Simulation summary

Crystal, Symmetry, Theory, Remark, Result
Co2MnTi3P6O24, P1, HSE06 hybrid DFT, -, sizes of the largest moments within atomic spheres (Mn) 4.14 μB; sizes of the largest moments within atomic spheres (Co) 2.70 μB
Ga2SbS4, I4/m, HSE06 hybrid DFT, -, sizes of the largest moments within atomic spheres (Sb) 0.37 μB
FeRhSbO6, P-31c, HSE06 hybrid DFT, -, sizes of the largest moments within atomic spheres (Fe) 4.12 μB; sizes of the largest moments within atomic spheres (Rh) 0.57 μB; sizes of the largest moments within atomic spheres (O) 0.12 μB
Cu3SrO4, Cmmm, HSE06 hybrid DFT, -, sizes of the largest moments within atomic spheres (Cu) 0.69 μB
chromium niobate, Pbcn, HSE06 hybrid DFT, -, sizes of the largest moments within atomic spheres (Cr) 2.41 μB
V2BaSbO8, P-3, HSE06 hybrid DFT, -, sizes of the largest moments within atomic spheres (V) 0.21 μB; sizes of the largest moments within atomic spheres (Sb) 0.11 μB
CeNaRb2Br6, P2_1/c, HSE06 hybrid DFT, -, sizes of the largest moments within atomic spheres (Ce) 0.99 μB
AmMn3Ra4O12, R-3m, HSE06 hybrid DFT, -, sizes of the largest moments within atomic spheres (Am) 4.53 μB; sizes of the largest moments within atomic spheres (Mn) 2.64 μB
Yb4O4Se3, C2/m, HSE06 hybrid DFT, -, sizes of the largest moments within atomic spheres (Yb) 0.98 μB
MnRbI3, P-1, HSE06 hybrid DFT, -, sizes of the largest moments within atomic spheres (Mn) 4.47 μB
Ag2Pt3O8, C2/m, HSE06 hybrid DFT, -, sizes of the largest moments within atomic spheres (Ag) 0.25 μB; sizes of the largest moments within atomic spheres (O) 0.20 μB; sizes of the largest moments within atomic spheres (Pt) 0.13 μB
C20H40CuN6O8, P-1, HSE06 hybrid DFT, -, sizes of the largest moments within atomic spheres (Cu) 0.71 μB
W2FeTlO8, P-3m1, HSE06 hybrid DFT, -, sizes of the largest moments within atomic spheres (Fe) 4.10 μB
KCu2(SO4)2(OH)·H2O, Cm, HSE06 hybrid DFT, -, sizes of the largest moments within atomic spheres (Cu) 0.78 μB
Sr11LaFe6Mo6O36, P1, HSE06 hybrid DFT, -, sizes of the largest moments within atomic spheres (Fe) 3.99 μB; sizes of the largest moments within atomic spheres (Mo) 0.90 μB; sizes of the largest moments within atomic spheres (O) 0.26 μB
Sr3LaFe2Ta2O12, P1, HSE06 hybrid DFT, -, sizes of the largest moments within atomic spheres (Fe) 4.06 μB
pseudobrookite cobalt dititanate, -, HSE06 hybrid DFT, -, sizes of the largest moments within atomic spheres (Co) 2.56 μB
MnLiKBr4, P2_1/m, HSE06 hybrid DFT, -, sizes of the largest moments within atomic spheres (Mn) 4.42 μB
Ti4GdCa3O12, Pm, HSE06 hybrid DFT, -, sizes of the largest moments within atomic spheres (Gd) 6.87 μB; sizes of the largest moments within atomic spheres (Ti) 0.19 μB
VInO2, C2/m, HSE06 hybrid DFT, -, sizes of the largest moments within atomic spheres (V) 1.52 μB
LaCe3Pm2N6, C2/m, HSE06 hybrid DFT, 4f moments left out, sizes of the largest moments within atomic spheres (Ce) 0.78 μB
GaCrCl2F, P4/mmm, HSE06 hybrid DFT, -, sizes of the largest moments within atomic spheres (Cr) 3.05 μB
CuCaSrF6, P-31c, HSE06 hybrid DFT, -, sizes of the largest moments within atomic spheres (Cu) 0.83 μB
CrAlY2O6, P2_1/c, HSE06 hybrid DFT, -, sizes of the largest moments within atomic spheres (Cr) 2.43 μB
SnFeF6, C2/m, HSE06 hybrid DFT, -, sizes of the largest moments within atomic spheres (Fe) 3.47 μB
MoLiO2, R-3m, HSE06 hybrid DFT, -, sizes of the largest moments within atomic spheres (Mo) 1.56 μB
V6SrO11, Cc, HSE06 hybrid DFT, -, sizes of the largest moments within atomic spheres (V) 1.47 μB
Ag5Cr2F12, C2/m, HSE06 hybrid DFT, -, sizes of the largest moments within atomic spheres (Cr) 2.39 μB; sizes of the largest moments within atomic spheres (Ag) 0.56 μB
AgCeP4O12, P2_1/c, HSE06 hybrid DFT, -, sizes of the largest moments within atomic spheres (Ce) 0.95 μB
CoSrF4, Ama2, HSE06 hybrid DFT, -, sizes of the largest moments within atomic spheres (Co) 2.61 μB
MnMg2NaBr8, P2/m, HSE06 hybrid DFT, -, sizes of the largest moments within atomic spheres (Mn) 4.03 μB
OsMnTl2O6, Fm-3m, HSE06 hybrid DFT, -, sizes of the largest moments within atomic spheres (Mn) 4.26 μB